When Sb3AsS6 (space group P21/m, #11) is calculated with r²SCAN+rVV10, the elastic constant (C46) is 5.1 GPa.
We ran r²SCAN+U on Sr2CoSnO6 (space group P4/mmm, #123) and found that its mean Bader basin volume (Sr) is 15.9 Å³, its mean Bader basin volume (Co) is 7.0 Å³, its mean Bader basin volume (Sn) is 9.1 Å³ and its mean Bader basin volume (O) is 12.7 Å³.
When Sc2PtGe (space group P21/m) is calculated with r2SCAN meta-GGA, the energy of formation is -1.15 eV/atom.
When In8Ga2Bi (space group C2/m, #12) is calculated with r2SCAN meta-GGA, the permittivity at 633 nm (ε1) is -37 and the permittivity at 633 nm (ε2) is 22.
When Cu2Al2Te3S (space group C2, #5) is calculated with r²SCAN+rVV10, the hydrostatic bulk modulus is 65.0 GPa.
When As on the Se site (AsSe) in ordered Cd0.5Hg0.5Se (space group I-42d, #122) (1-in-16 replacement) is calculated with r²SCAN+SOC (remark: doubtful: it includes the strain energy of another functional's geometry), the substitution energy is 1.60 eV.
When Y2PtTe (space group R-3m) is calculated with r²SCAN+rVV10, the field gradient Vzz (Y) is -3.04 ×10²¹ V/m², the field gradient's asymmetry (Y) is 0.00, the field gradient Vzz (Te) is 6.57 ×10²¹ V/m² and the field gradient's asymmetry (Te) is 0.00.
When the Co2PtNiCu4(11-20) surface (space group P3m1, #156) (5.1-Å-thick slab) is calculated with HSE06 hybrid DFT, the work function is 4.38 eV.
We ran r²SCAN+rVV10 with HSE06 band edges on a H interstitial defect (H_i) in Te2SO7 (space group Pmn21, #31) (in the growth regime where the defect forms most readily) (remark: The perfect crystal gains by a distortion that a defect or a carrier set off in another calculation, so it is probably unstable at 0 K, and these numbers are for the undistorted form) and found that its formation energy with Fermi level in mid gap is 0.72 eV.
We ran r²SCAN+U and HSE06 on CaFe3(CO3)4 (space group R3) and found that its static permittivity is 9.8.
When rhombohedral antimony (space group R-3m, #166) is calculated with BEEF-vdW, the isotropic shear modulus is 15.8 GPa, the isotropic Young's modulus is 39.0 GPa, the isotropic Poisson's ratio is 0.233, the elastic constant C11 is 72.8 GPa, the elastic constant C12 is 21.8 GPa and the elastic constant C13 is 16.5 GPa. As measured, it has a shear modulus of 20.7 GPa (A7), a Young's modulus of 77.9 GPa (as-cast), a Poisson's ratio of 0.33 (293 K), a C11 of 101.3 GPa (single crystal, 295 K), a C12 of 34.5 GPa (single crystal, 295 K) and a C13 of 29.2 GPa (single crystal, 295 K).
When K3ErV2O8 (space group P-3m1, #164) is calculated with r2SCAN meta-GGA, the bulk over shear modulus is 1.83, the longitudinal sound speed is 4.81 km/s, the transverse sound speed is 2.71 km/s, the mean sound speed is 3.01 km/s, the Debye temperature is 355 K and the minimum lattice thermal conductivity is 0.89 W/(m K).